Simulation summary

Mg2La2Sb2N (I4/mmm) | LDA | unit cell volume 320.1 Å³ | number of formula units Z 2
Ag2 Ba1 Se4 Si1 (I-42m, tetragonal) | r2SCAN | unit cell volume (16 atoms) 420.7 Å³